r²SCAN+U run on Cr1 F1 O3 Se1 in #2, 300 K finished: intragrain lattice thermal conductivity along a for a grain size of 100 nm = 5.6 W/(m K), phonon thermal conductivity in the b direction inside one 100 nm grain = 5.9 W/(m K), lattice thermal conductivity along the c axis within a single 100 nm grain = 5.8 W/(m K)
r2SCAN run on Y3AuS6 in P-1, at 600 K finished: intragrain lattice thermal conductivity along a for a grain size of 100 nm = 1.4 W/(m K), phonon thermal conductivity in the b direction inside one 100 nm grain = 1.7 W/(m K), lattice thermal conductivity along the c axis within a single 100 nm grain = 1.2 W/(m K)
r2SCAN run on PbB4O7 in Pmn21, at 600 K finished: intragrain lattice thermal conductivity along a for a grain size of 100 nm = 3.6 W/(m K), phonon thermal conductivity in the b direction inside one 100 nm grain = 5.0 W/(m K), lattice thermal conductivity along the c axis within a single 100 nm grain = 4.7 W/(m K)
r²SCAN+U run on Cr1 Li2 O4 V1 in #12, 600 K finished: intragrain lattice thermal conductivity along a for a grain size of 100 nm = 2.6 W/(m K), phonon thermal conductivity in the b direction inside one 100 nm grain = 5.8 W/(m K), lattice thermal conductivity along the c axis within a single 100 nm grain = 4.9 W/(m K)
r²SCAN+rVV10 run on K2VAs2 in Ibam, at 300 K finished: intragrain lattice thermal conductivity along a for a grain size of 100 nm = 0.90 W/(m K), phonon thermal conductivity in the b direction inside one 100 nm grain = 0.78 W/(m K), lattice thermal conductivity along the c axis within a single 100 nm grain = 3.5 W/(m K)
r2SCAN run on Ag3 P7 Sn1 in #11, 600 K finished: intragrain lattice thermal conductivity along a for a grain size of 100 nm = 0.98 W/(m K), phonon thermal conductivity in the b direction inside one 100 nm grain = 1.0 W/(m K), lattice thermal conductivity along the c axis within a single 100 nm grain = 0.97 W/(m K)
r²SCAN+rVV10 run on samarium oxybromide (SmOBr) in #129, 300 K finished: intragrain lattice thermal conductivity along a for a grain size of 100 nm = 7.1 W/(m K), phonon thermal conductivity in the b direction inside one 100 nm grain = 7.1 W/(m K), lattice thermal conductivity along the c axis within a single 100 nm grain = 1.2 W/(m K)
r2SCAN run on SRO (SrRuO3) in #12, 300 K finished: intragrain lattice thermal conductivity along a for a grain size of 100 nm = 3.5 W/(m K), phonon thermal conductivity in the b direction inside one 100 nm grain = 13 W/(m K), lattice thermal conductivity along the c axis within a single 100 nm grain = 4.5 W/(m K)